Calculated properties

Formula & Symmetry & Method & Result \\
\hline
MnPdS$_{4}$ & No. 74 & DFT (r2SCAN) & unit-cell volume 465.4 Å³; number of formula units Z 4; volume per atom 19.39 Å³ \\
Zr$_{2}$S & No. 194 & r2SCAN+rVV10 & cell volume (6 atoms) 119.5 Å³ \\
Co$_{2}$NiSi$_{3}$ & No. 12 & hybrid DFT (HSE06) & unit cell volume 129.7 Å³; number of formula units Z 2 \\
La2CoVS6 & P4/mmm & MACE-MPA-0 (machine-learned potential) & unit cell volume (Z = 1) 193.9 Å³; volume per atom 19.39 Å³ \\